Simulation summary

Crystal & Symmetry & Theory & Remark & Result \\
\hline
CoNi3Ge2Si2 & Pm & DFT-PBEsol & - & unit cell volume (Z = 1) 98.67 Å³; volume per atom 12.33 Å³ \\
PbSi2C3 & P3m1 & DFT-PBEsol & - & unit cell volume 76.30 Å³; number of formula units Z 1; volume per atom 12.72 Å³ \\
Mo4Ti & C2/m & DFT-PBEsol & - & unit cell volume (10 atoms) 152.5 Å³ \\
AgBaNaSe4V & I-4 & PET-OMat-S (machine-learned potential) & - & unit cell volume (Z = 2) 451.0 Å³ \\
MgCu2SiS4 & Pmn21 & PET-MAD-S 1.6 (machine-learned potential) & - & unit-cell volume 298.4 Å³; number of formula units Z 2 \\
CaGeHZn & P4/nmm & BEEF-vdW & doubtful: it relaxed to a cell whose proportions differ from the given one's by over 8% & conventional cell volume 141.2 Å³; number of formula units Z 2 \\
SiU3 & I4/mcm & DFT-PBEsol & - & unit cell volume (16 atoms) 294.0 Å³ \\
AgAuBa2O4 & C2/m & MACE-MPA-0 (machine-learned potential) & - & unit cell volume (16 atoms) 299.0 Å³ \\
full-Heusler CaLi2Sn & - & DFT (r2SCAN) & - & volume of the unit cell 331.2 Å³; number of atoms in the cell 16 \\
Ag4Br8CdHg & Amm2 & GFN1-xTB (tight binding) & - & conventional cell volume 940.8 Å³; number of formula units Z 2 \\
Mg3BN3 & P4/mmm & PET-OMat-S (machine-learned potential) & - & volume of the unit cell (Z = 1) 76.37 Å³ \\
HfV2 & I41/amd & DFT (r2SCAN) & - & unit cell volume 201.1 Å³; number of formula units Z 4; volume per atom 16.76 Å³ \\
AlV5 & Cmmm & WC & - & unit cell volume (Z = 2) 161.1 Å³; volume per atom 13.43 Å³ \\
LiLuZn & P-62m & DFT-PBEsol & - & unit cell volume (9 atoms) 174.0 Å³ \\
YCoF5 & C2/c & DFT-PBEsol & - & conventional cell volume 401.9 Å³; number of formula units Z 4 \\
Ga2SeTe & P3m1 & PET-MAD-S 1.6+D3(BJ) (machine-learned potential) & - & unit cell volume (16 atoms) 436.7 Å³ \\
CdO6Sn2Sr & R3 & MACE-MPA-0 (machine-learned potential) & - & unit cell volume (hexagonal axes) 430.8 Å³; number of formula units Z 3 \\
AuSnPSe3 & P-1 & r2SCAN+rVV10 & - & unit-cell volume (12 atoms) 320.6 Å³ \\
Zn9AlGa2 & P-1 & DFT-PBEsol & - & unit cell volume (Z = 1) 179.3 Å³ \\
Ce2RhGe3 & Pmm2 & DFT (r2SCAN) & - & unit-cell volume (6 atoms) 131.8 Å³; volume per atom 21.97 Å³ \\
MgO3Sn & P21/m & rVV10 & - & volume of the unit cell (Z = 2) 141.6 Å³; volume per atom 14.16 Å³ \\
Cd9InSb2 & P-3m1 & r2SCAN+rVV10 & - & cell volume V (12 atoms) 281.3 Å³; volume per atom 23.44 Å³ \\
InO4Ta & C2/m & PET-MAD-S 1.6 (machine-learned potential) & - & cell volume V 340.7 Å³; number of atoms in the cell 24 \\
AlLaO6W & P312 & PET-MAD-S 1.6 (machine-learned potential) & - & unit cell volume 114.9 Å³; number of atoms in the cell 9; volume per atom 12.76 Å³ \\
Ni2Si3Y3 & Cmcm & DFT (r2SCAN) & - & unit cell volume 583.0 Å³; number of atoms in the cell 32 \\
CoCs2FS2 & P-3m1 & DFT (r2SCAN) & - & volume of the conventional unit cell (6 atoms) 132.7 Å³; volume per atom 22.11 Å³ \\
Ti2TaS6 & C2/m & rVV10 & - & volume of the unit cell 355.3 Å³; number of atoms in the cell 18 \\
Au6C8V9W3 & P31m & DFT (r2SCAN) & - & unit cell volume (Z = 1) 317.2 Å³ \\
CNNaSe & R3m & DFT (r2SCAN) & - & unit cell volume (hexagonal axes, Z = 3) 258.1 Å³ \\
VCr3 & Fm-3m & DFT (r2SCAN) & - & volume of the conventional unit cell 205.1 Å³; number of atoms in the cell 16; volume per atom 12.82 Å³ \\
C3Si5 & I-42m & DFT-PBEsol & - & unit cell volume (Z = 2) 198.8 Å³ \\
Au8TaTi & Cmmm & PET-OMAD-S (machine-learned potential) & - & unit cell volume (Z = 2) 336.8 Å³ \\